DFT results

r2SCANh gives MgTcSi62 (space group R3m) a volume of the conventional unit cell (hexagonal axes, 192 atoms) of 3819 Å³.
r2SCAN predicts that Ca2Ag3Au2 (space group C2/m) has a volume of the conventional unit cell (Z = 2) of 305.1 Å³.
PET-OMat-S (machine-learned potential) predicts that CoGeNi2Si4 (space group Pmm2) has a volume of the conventional unit cell of 105.5 Å³ and a number of atoms in the cell of 8.
HSE06 predicts that NpPSe (space group P4/nmm) has a volume of the conventional unit cell (Z = 2) of 125.6 Å³.